Task: estimate the PET-MAD-S 1.6 (machine-learned potential) result for TaNb2W5 in Cmmm.
Answer: unit cell volume (32 atoms) 533.9 Å³

Task: estimate the DFT-r2SCAN result for Tm2Co3Si in P63/mmc.
Answer: unit cell volume (Z = 2) 181.3 Å³ and volume per atom 15.11 Å³

Task: estimate the r2SCANh result for Cu18Sc17AlO36 in P-3m1.
Answer: unit cell volume 900.7 Å³ and number of atoms in the cell 72

Q: What does PET-OMat-S (machine-learned potential) give for Hf2Rh3 in I4/mmm?
A: The unit cell volume is 168.7 Å³ and the number of atoms in the cell is 10.

Q: What does r2SCAN+D4 give for C16H11ITe in P1?
A: The unit cell volume is 352.0 Å³ and the number of atoms in the cell is 29.

Task: estimate the DFT-PBEsol result for InGa₃AsN₃ in Pm, No. 6.
Answer: unit cell volume 117.9 Å³, number of formula units Z 1 and volume per atom 14.74 Å³

Task: estimate the vdW-DF-cx result for potassium triniobate in Cmcm, No. 63.
Answer: unit cell volume (48 atoms) 726.2 Å³

Task: estimate the DFT-HSE06 result for Rb3AuI2 in I4/mmm.
Answer: unit cell volume (12 atoms) 598.8 Å³

Task: estimate the DFT-HSE06 result for strontium zinc oxide in P4/mmm, No. 123.
Answer: unit cell volume 55.32 Å³, number of atoms in the cell 4 and volume per atom 13.83 Å³

Task: estimate the r2SCAN+rVV10 result for BaGa2Te4 in Cccm.
Answer: unit cell volume 977.8 Å³ and number of formula units Z 4

Task: estimate the SevenNet-l3i5 (machine-learned potential) result for MgZn₃Ge₂O₈ in R-3m, No. 166.
Answer: unit cell volume (hexagonal axes) 449.7 Å³, number of atoms in the cell 42 and volume per atom 10.71 Å³

Task: estimate the DFT-r2SCAN result for intermetallic Pd₂Cu₃ in P4/m, No. 83.
Answer: unit cell volume (10 atoms) 128.7 Å³